First-principles data

According to r²SCAN, Cm₂AsS (space group #166) has a formation enthalpy with spin-orbit coupling of -1.881 eV per atom and an electronic density of states N(EF) with SO coupling of 0.39 per eV per atom.